Q: What does r2SCAN give for Cd$_2$SnSe$_3$S (P1)?
A: The unit cell volume (Z = 1) is 197.5 Å³ and the volume per atom is 28.21 Å³.

Task: estimate the r2SCAN result for K$_4$PbU$_3$O$_{12}$ (Im-3m).
Answer: unit cell volume 663.2 Å³ and number of formula units Z 2

Q: What does r2SCAN give for Sr2ZrTiO6 (Pmm2)?
A: The unit cell volume is 132.8 Å³ and the number of atoms in the cell is 10.

Task: estimate the rVV10 result for ordered Hf$_{0.25}$Zr$_{0.75}$Cl$_2$ (R3m).
Answer: unit cell volume (hexagonal axes) 781.2 Å³ and number of atoms in the cell 36

Task: estimate the r2SCAN result for InGa$_4$AlN$_6$ (Pmm2).
Answer: unit cell volume 142.1 Å³ and number of formula units Z 1

Q: What does LDA give for InAl3SbAs3 (P3m1)?
A: The unit cell volume is 199.6 Å³ and the number of formula units Z is 1.

Q: What does PBEsol give for Rb3PdNb4(PO4)8 (P1)?
A: The unit cell volume is 766.1 Å³, the number of atoms in the cell is 48 and the volume per atom is 15.96 Å³.

Q: What does r2SCAN+rVV10 give for Rb$_2$Te (dirubidium telluride) (P6$_3$/m)?
A: The unit cell volume (Z = 6) is 938.9 Å³.

Task: estimate the r2SCAN+rVV10 result for B$_{12}$O$_{17}$Cl$_2$ (C2).
Answer: unit cell volume 683.9 Å³ and number of atoms in the cell 62

Task: estimate the vdW-DF3-opt2 result for TaNb$_5$N$_3$ (Cm).
Answer: unit cell volume 240.5 Å³ and number of formula units Z 2

Q: What does BEEF-vdW give for Hf$_4$InSnN$_2$ (P-6m2)?
A: The unit cell volume is 135.5 Å³ and the number of atoms in the cell is 8.

Q: What does r2SCAN give for Mg8Fe2O11 (C222)?
A: The unit cell volume (Z = 4) is 814.8 Å³ and the volume per atom is 9.700 Å³.

Task: estimate the r2SCAN result for Ti$_4$C$_3$As (P6$_3$/mmc).
Answer: unit cell volume 186.6 Å³ and number of atoms in the cell 16

Q: What does PBEsol give for Mg$_2$HfSnO$_6$ (P4/mmm)?
A: The unit cell volume (Z = 1) is 129.2 Å³ and the volume per atom is 12.92 Å³.

Q: What does PBE give for wurtzite ZnS (P63mc)?
A: The unit cell volume is 80.79 Å³ and the number of formula units Z is 2.

Q: What does r2SCAN+rVV10 give for Ba$_3$Mn$_9$Sb$_2$As$_6$ (I-4m2)?
A: The unit cell volume (40 atoms) is 935.6 Å³ and the volume per atom is 23.39 Å³.